Computed values

| crystal | symmetry | method | result |
|---|---|---|---|
| zinc-blende ZnS | F$\bar{4}$3m | r2SCAN+rVV10 | unit-cell volume 154.7 Å³; number of atoms in the cell 8 |
| Ca3Bi4 | Cmcm | r2SCAN+rVV10 | volume of the conventional unit cell (Z = 4) 892.9 Å³ |
| rhombohedral Na$_{2}$CuMnI$_{6}$ | R3 | r2SCAN+U+rVV10 | volume of the unit cell (hexagonal axes) 1033 Å³; number of atoms in the cell 30; volume per atom 34.42 Å³ |
| tetragonal Mg$_{3}$Zn$_{12}$GeTe$_{16}$ | I$\bar{4}$m2 | HSEsol | unit cell volume 1882 Å³; number of formula units Z 2; volume per atom 29.41 Å³ |
| rock-salt ScC | - | DFT (r2SCAN) | volume of the conventional unit cell (Z = 4) 102.4 Å³ |
| trigonal In$_{4}$AlGaN$_{3}$P$_{3}$ | P3m1 | PET-OMat-S (machine-learned potential) | unit cell volume (24 atoms) 459.0 Å³; volume per atom 19.13 Å³ |
| orthorhombic Hf$_{3}$Zr$_{2}$N$_{5}$ | Immm | DFT-PBEsol | volume of the unit cell 230.8 Å³; number of formula units Z 2; volume per atom 11.54 Å³ |
| orthorhombic KFeO$_{2}$ | Pbca | DFT-PBE | cell volume V (Z = 16) 1025 Å³ |
| orthorhombic Eu$_{2}$PbBi$_{2}$ | Ibam | PBE+U | unit cell volume 799.0 Å³; number of atoms in the cell 20 |
| monoclinic BiSbTe$_{3}$ | P2/m | r2SCAN+rVV10 | unit cell volume 340.0 Å³; number of formula units Z 2 |
| rhombohedral Sc$_{15}$In$_{16}$SbO$_{48}$ | R3 | r2SCANh | volume of the conventional unit cell (hexagonal axes) 2930 Å³; number of formula units Z 3 |
| alpha-PbO2-type SnO2 | Pbcn | DFT-PBEsol | volume of the conventional unit cell (12 atoms) 143.6 Å³ |
| tetragonal Na$_{2}$TlInS$_{4}$ | I$\bar{4}$ | DFT (r2SCAN) | unit cell volume 435.2 Å³; number of atoms in the cell 16 |
| monoclinic RbScF$_{4}$ | P2$_{1}$/m | r2SCAN+rVV10 | unit cell volume 411.8 Å³; number of formula units Z 4 |
| orthorhombic La$_{2}$Si$_{5}$ | Cmmm | r2SCAN+rVV10 | cell volume V 610.7 Å³; number of atoms in the cell 28 |
| tetragonal Ti$_{3}$ZnAl$_{2}$ | P4/mmm | r2SCAN+SOC | conventional cell volume (6 atoms) 94.50 Å³ |